Simulation summary

Compound  Space group  Method  Result
triclinic Sb2Si15As16S15  No. 1  rev-vdW-DF2  cell volume V (Z = 1) 1136 Å³
orthorhombic TaPt6Ga  No. 65  DFT (PBEsol)  unit cell volume 725.0 Å³; number of atoms in the cell 48